Crystal & Symmetry & Method & Result \\
\hline
GeW$_{2}$S$_{6}$ & P-3m1 & r2SCAN+rVV10 & unit cell volume 167.4 Å³; number of formula units Z 1 \\
ZrCoGe$_{2}$ & P4/nmm & PBEsol & conventional cell volume (8 atoms) 125.0 Å³; volume per atom 15.62 Å³ \\
ScB$_{4}$N$_{5}$ & I-4m2 & MACE-MPA-0 (machine-learned potential) & unit cell volume (Z = 2) 146.0 Å³; volume per atom 7.298 Å³ \\
HfPt2B2 & I4/mmm & LDA & unit cell volume 121.7 Å³; number of formula units Z 2 \\
Nb$_{5}$GaSi$_{2}$ & I4/mcm & r2SCAN & volume of the conventional unit cell 524.8 Å³; number of atoms in the cell 32 \\
NaLaTe$_{4}$ & P4/nbm & r2SCAN & cell volume V (12 atoms) 398.9 Å³; volume per atom 33.24 Å³ \\
TaMo & Cmmm & EAM (force field) & cell volume V (Z = 2) 66.55 Å³ \\
Cs$_{2}$BaH$_{4}$ & I4/mmm & OFR2 & volume of the unit cell 400.8 Å³; number of atoms in the cell 14 \\
spinel ZnSc$_{2}$Te$_{4}$ & - & r2SCAN+rVV10 & conventional cell volume 1656 Å³; number of formula units Z 8 \\
MgSi16O32 & P2/m & r2SCAN & cell volume V (Z = 1) 827.1 Å³; volume per atom 16.88 Å³ \\
GeSc$_{2}$Se$_{2}$Te$_{2}$ & Pmm2 & PET-OMAD-S (machine-learned potential) & cell volume V (14 atoms) 357.2 Å³ \\
SrZnSn & P63/mmc & r2SCAN & cell volume 169.3 Å³; number of atoms in the cell 6 \\
YSi & Cmcm & r2SCAN+rVV10 & unit cell volume 1412 Å³; number of formula units Z 32 \\
Mg$_{4}$HfGeO$_{8}$ & F-43m & PBEsol & unit cell volume (Z = 4) 604.3 Å³; volume per atom 10.79 Å³ \\
CaCu$_{6}$Ga$_{4}$ & P-6m2 & r2SCAN & cell volume V (Z = 1) 163.9 Å³ \\
epsilon-InSe & - & r2SCAN+rVV10 & unit cell volume 236.3 Å³; number of atoms in the cell 8 \\
CaZr$_{3}$O & Cmcm & r2SCAN & unit cell volume (20 atoms) 459.0 Å³ \\
PtNi$_{2}$Al$_{3}$ & P4/mmm & PET-OMat-S (machine-learned potential) & cell volume V (Z = 1) 77.53 Å³ \\
monoclinic HfO$_{2}$ & P2$_{1}$/c & AM05 & unit-cell volume (12 atoms) 137.2 Å³; volume per atom 11.43 Å³ \\
W$_{2}$V$_{2}$CN$_{3}$ & Cmmm & r2SCAN & cell volume V 153.0 Å³; number of atoms in the cell 16 \\
NaAuC$_{2}$ & P4/mmm & HSE06 & unit-cell volume (Z = 1) 74.97 Å³ \\
Zr2Zn3 & Fdd2 & r2SCAN & conventional cell volume 707.0 Å³; number of atoms in the cell 40 \\
Fe$_{3}$Ni$_{2}$ & R-3m & PBEsol & volume of the unit cell (hexagonal axes) 164.9 Å³; number of atoms in the cell 15; volume per atom 11.00 Å³ \\
La3FeSb & P4mm & SCAN & cell volume 141.6 Å³; number of atoms in the cell 5 \\